Calculated properties

When Ir$_4$Cu (space group I4/m) is calculated with DFT-r2SCAN, the cell volume is 137.5 Å³ and the number of atoms in the cell is 10.

We ran r2SCAN+U on HfVO$_3$ (space group Pnma) and found that its unit cell volume (20 atoms) is 232.2 Å³ and its volume per atom is 11.61 Å³.

When GaInO$_3$ (space group C2/m) is calculated with DFT-PBEsol, the unit cell volume (20 atoms) is 231.0 Å³ and the volume per atom is 11.55 Å³.

We ran r2SCANh on orthorhombic lanthanum scandium oxide (space group Pnma) and found that its unit cell volume is 265.2 Å³, its number of formula units Z is 4 and its volume per atom is 13.26 Å³.

When AgAl$_3$As$_2$Se$_2$ (space group P-4m2) is calculated with DFT-r2SCAN, the volume of the unit cell is 189.9 Å³ and the number of atoms in the cell is 8.

We ran DFT-r2SCAN on niobium(IV) carbide (space group P6$_3$/mmc) and found that its cell volume (4 atoms) is 44.88 Å³.

When digallium tetrachloride (space group Pnna) is calculated with DFT-r2SCAN, the unit-cell volume is 666.7 Å³ and the number of atoms in the cell is 24.

We ran DFT (LDA) on CaAl$_2$As$_2$ (space group R-3m) and found that its volume of the conventional unit cell (hexagonal axes, 15 atoms) is 336.2 Å³.

When AgHg$_2$AlSe$_3$S (space group Cm) is calculated with DFT-HSE06, the unit cell volume is 418.6 Å³ and the number of formula units Z is 2.

We ran PET-OMat-S (machine-learned potential) on Mg$_2$HgS$_2$Te (space group I-4m2) and found that its unit cell volume is 333.6 Å³ and its number of atoms in the cell is 12.

We ran MACE-MPA-0 (machine-learned potential) on CaTl3 (space group Pm-3m) and found that its unit-cell volume is 116.2 Å³ and its number of atoms in the cell is 4.

We ran DFT-PBEsol on InAlSbAs (space group P3m1) and found that its unit cell volume (4 atoms) is 114.7 Å³.

When In$_4$SbN$_3$ (space group P-43m) is calculated with DFT (LDA), the cell volume (Z = 1) is 150.4 Å³.

When MnAu$_6$CdAg (space group Cm) is calculated with PET-OMat-S (machine-learned potential), the volume of the unit cell is 321.2 Å³ and the number of formula units Z is 2.

When gamma-germanium(II) telluride is calculated with DFT (LDA), the conventional cell volume (8 atoms) is 204.0 Å³.

When monoclinic ordered MgSe0.125S0.125Te0.75 (space group Pm) is calculated with HISS, the unit-cell volume (16 atoms) is 495.7 Å³ and the volume per atom is 30.98 Å³.